When B2 NiSi (Pm-3m) is calculated with DFT-PBE, the volume of the unit cell is 22.86 Å³ and the number of atoms in the cell is 2.